PdCl2 (Imma); r²SCAN+rVV10, harmonic; r2SCAN first phonon gap ω_top/ω_bottom (no gap = 1): 1.2; zero-point energy (ZPE) calculated with r2SCAN: 35.8 meV/atom; entropy of lattice vibrations at 298 K at the r2SCAN level: 99.9 J/(mol K); C_V(298 K) from r2SCAN harmonic phonons: 68.4 J/(mol K); vs experimental value: PdCl2 (phase not stated): standard entropy = 103.8 J/(mol K) (298 K), heat capacity = 75.3 J/(mol K) (298.15 K)